rev-vdW-DF2 gives Rb2SrCaAs2 (P-4m2) a volume of the unit cell of 225.9 Å³, a number of formula units Z of 1 and a volume per atom of 37.65 Å³.